Formula  Space group  Theory  Result
Mn2CoGaN  C2/m  DFT-r2SCAN  electrons per atom (filled shells, Ga 4p) 2.7; band centre from the Fermi level (filled shells, Ga 4p) -3.39 eV; electrons per atom (filled shells, N 2p) 4.3; band centre from the Fermi level (filled shells, N 2p) -6.37 eV
monoclinic Mn(H2PO4)2·2H2O  P2_1/c  r2SCAN+U+rVV10  electrons per atom (filled shells, Mn 3d) 5.2; band centre from the valence band top (filled shells, Mn 3d) -1.74 eV; electrons per atom (filled shells, H 1s) 0.4; band centre from the valence band top (filled shells, H 1s) -8.38 eV; electrons per atom (filled shells, P 3p) 1.1; band centre from the valence band top (filled shells, P 3p) -6.61 eV